Calculated properties

According to r2SCAN, Y8Ge3Se4S (space group R-3m) has an optical absorption per unit volume of a small spherical particle in water between 400 and 700 nm of 15 μm²/μm³ and an optical absorption per unit volume of a small spherical particle in water between 700 and 1350 nm of 9.4 μm²/μm³. At the r2SCAN+rVV10 level, Al₂HgGeI₈ (space group C2/m) shows a main component Vzz of the EFG tensor at Al of -1.40 ×10²¹ V/m², an asymmetry parameter of the electric field gradient at Al of 0.34, an unsigned quadrupole coupling constant (QCC) of Al of 4.97 MHz, a highest Al NQR frequency of 1.46 MHz and a main component Vzz of the EFG tensor at Ge of -0.28 ×10²¹ V/m². At the LDA level, Li6AsSb (space group P-6m2) shows an effective mass of electrons of 0.27 m_e. At the r2SCANh level, SnZrN₂ (space group R3m) shows a net spin moment of 0.00 Bohr magnetons per atom.